Calculated properties

VOF3 (space group Pm)
functional: r2SCAN+rVV10
distance to the convex hull: 19 meV atom⁻¹
cohesive energy: 4.96 eV/atom
mass density: 3.42 g cm⁻³
measured: VOF3 (phase not stated): density = 2.459 g/cm³ (293 K, pycnometry)

Ba3CeAl2O8 (space group P-3m1, #164)
functional: r²SCAN
distance to the convex hull: 55 meV atom⁻¹
cohesive energy: 6.10 eV/atom
mass density: 5.39 g cm⁻³

Ca2MgRhO6 (space group P21/c, #14)
functional: r²SCAN
distance to the convex hull: 23 meV atom⁻¹
cohesive energy: 5.03 eV/atom
mass density: 4.43 g cm⁻³

Bi2CrSe4Cl (space group C2/m, #12)
functional: r2SCAN+rVV10
distance to the convex hull: 12 meV atom⁻¹
cohesive energy: 3.33 eV/atom
mass density: 6.98 g cm⁻³
formation energy with SOC: -0.641 eV/atom

Li4Tb3ErTe8 (space group R-3m, #166)
functional: r2SCAN+rVV10
remark: 4f levels left out
distance to the convex hull: 0.0 meV atom⁻¹
mass density: 6.20 g cm⁻³
formation energy with SOC: -1.511 eV/atom

RhPSe (space group Pca21, #29)
functional: r²SCAN
distance to the convex hull: 0.0 meV atom⁻¹
cohesive energy: 4.54 eV/atom
mass density: 7.13 g cm⁻³
measured: RhPSe (pyrite-type derivative): density = 7.26 g/cm³ (298 K, ordered, X-ray density)

FeAlO(PO4) (space group P21/c)
functional: r2SCAN+U
distance to the convex hull: 0.0 meV atom⁻¹
mass density: 3.14 g cm⁻³
measured: FeAlO(PO4) (monoclinic): density = 3.14 g/cm³ (calculated from X-ray cell)

Nb3Sb2Te5 (space group I-43m, #217)
functional: r²SCAN
distance to the convex hull: 6 meV atom⁻¹
cohesive energy: 4.04 eV/atom
mass density: 7.96 g cm⁻³
formation energy with SOC: -0.456 eV/atom

RaRe2O8 (space group P-3m1, #164)
functional: r2SCAN+rVV10
distance to the convex hull: 0.0 meV atom⁻¹
cohesive energy: 5.82 eV/atom
mass density: 6.03 g cm⁻³
formation energy with SOC: -2.128 eV/atom

YAgSnS4 (space group Imma, #74)
functional: r²SCAN
distance to the convex hull: 21 meV atom⁻¹
cohesive energy: 4.24 eV/atom
mass density: 4.40 g cm⁻³
formation energy with SOC: -1.081 eV/atom

Ba3Si4P6 (space group P21/m, #11)
functional: r²SCAN
distance to the convex hull: 0.0 meV atom⁻¹
cohesive energy: 4.29 eV/atom
mass density: 3.72 g cm⁻³

Rb4La3CeS8 (space group R-3m, #166)
functional: r2SCAN+rVV10
distance to the convex hull: 0.0 meV atom⁻¹
cohesive energy: 4.99 eV/atom
mass density: 3.97 g cm⁻³

Na2Al2Te3S (space group C2, #5)
functional: r2SCAN+rVV10
distance to the convex hull: 17 meV atom⁻¹
cohesive energy: 3.49 eV/atom
mass density: 3.59 g cm⁻³
formation energy with SOC: -0.940 eV/atom

LiAgPu2Se4 (space group P2/m, #10)
functional: r²SCAN
distance to the convex hull: 14 meV atom⁻¹
cohesive energy: 4.13 eV/atom
mass density: 7.72 g cm⁻³
formation energy with SOC: -1.476 eV/atom

Ag2Cr3TaS8 (space group R-3m, #166)
functional: r²SCAN
distance to the convex hull: 3 meV atom⁻¹
cohesive energy: 4.30 eV/atom
mass density: 4.97 g cm⁻³
formation energy with SOC: -0.885 eV/atom

Tl2Np2O7 (space group C2/m, #12)
functional: r2SCAN+U
distance to the convex hull: 28 meV atom⁻¹
mass density: 8.48 g cm⁻³

Gd4Au2O9 (space group Pbcn, #60)
functional: r²SCAN
distance to the convex hull: 1 meV atom⁻¹
cohesive energy: 5.85 eV/atom
mass density: 9.37 g cm⁻³
formation energy with SOC: -2.627 eV/atom

KClF (space group I4/mmm, #139)
functional: r²SCAN
distance to the convex hull: 0.0 meV atom⁻¹
cohesive energy: 3.03 eV/atom
mass density: 2.37 g cm⁻³

RaS2O7 (space group P-1, #2)
functional: r²SCAN
distance to the convex hull: 0.0 meV atom⁻¹
cohesive energy: 4.66 eV/atom
mass density: 4.21 g cm⁻³
formation energy with SOC: -1.932 eV/atom

huntite-type SmFe3(BO3)4
functional: r2SCAN+U
remark: 4f levels left out
distance to the convex hull: 16 meV atom⁻¹
mass density: 4.54 g cm⁻³
total magnetization excluding 4f moments: 0.00 μB per formula unit

Na2AgMgBr5 (space group Cmc21, #36)
functional: r2SCAN+rVV10
distance to the convex hull: 50 meV atom⁻¹
cohesive energy: 3.05 eV/atom
mass density: 4.02 g cm⁻³

Bi3IrS6 (space group P21/m)
functional: r2SCAN+rVV10
distance to the convex hull: 79 meV atom⁻¹
cohesive energy: 3.77 eV/atom
mass density: 7.04 g cm⁻³
formation energy with SOC: -0.321 eV/atom

BaMnNpO5 (space group C2/c, #15)
functional: r2SCAN+U
distance to the convex hull: 61 meV atom⁻¹
mass density: 6.34 g cm⁻³
formation energy with SOC: -3.029 eV/atom

C14H12Ag2N8S2 (space group Aea2, #41)
functional: r2SCAN+rVV10
distance to the convex hull: 279 meV atom⁻¹
cohesive energy: 4.82 eV/atom
mass density: 2.22 g cm⁻³

Bi2Te3 (space group Fmm2, #42)
functional: r2SCAN+rVV10
distance to the convex hull: 16 meV atom⁻¹
cohesive energy: 2.77 eV/atom
mass density: 7.41 g cm⁻³
formation energy with SOC: -0.173 eV/atom
measured: Bi2Te3 (R-3m): cohesive energy = 2.34 eV per atom (heats of formation), formation enthalpy = -77.4 kJ/mol (298 K); Bi2Te3 (rhombohedral, R-3m): density = 7.7 g/cm³ (293 K)

K3SiS3 (space group C2/m)
functional: r2SCAN+rVV10
distance to the convex hull: 0.0 meV atom⁻¹
cohesive energy: 3.76 eV/atom
mass density: 2.14 g cm⁻³

SrF3 (space group P21/m)
functional: r²SCAN
distance to the convex hull: 48 meV atom⁻¹
cohesive energy: 4.25 eV/atom
mass density: 4.30 g cm⁻³

BaBe2SnCl8 (space group R-3)
functional: r2SCAN+rVV10
distance to the convex hull: 22 meV atom⁻¹
cohesive energy: 3.90 eV/atom
mass density: 3.25 g cm⁻³
formation energy with SOC: -1.898 eV/atom

CsPbPuCl6 (space group C2, #5)
functional: r2SCAN+U
distance to the convex hull: 22 meV atom⁻¹
mass density: 3.72 g cm⁻³

Zn2FeSbO6 (space group P21/m, #11)
functional: r2SCAN+U
distance to the convex hull: 73 meV atom⁻¹
mass density: 6.45 g cm⁻³
formation energy with SOC: -1.632 eV/atom

Rb2ZrBr2Cl4 (space group I4/mmm, #139)
functional: r2SCAN+rVV10
distance to the convex hull: 3 meV atom⁻¹
cohesive energy: 3.94 eV/atom
mass density: 3.48 g cm⁻³

C8H32N4O16P4 (space group P-1, #2)
functional: r2SCAN+rVV10
distance to the convex hull: 93 meV atom⁻¹
cohesive energy: 4.28 eV/atom
mass density: 1.73 g cm⁻³